Computed values

formula  symmetry  theory  K0 [GPa]
barium metagermanate (BaGeO3)  P-1, triclinic  r2SCAN meta-GGA  63
V13Rh3  Pm-3m  r2SCAN meta-GGA  224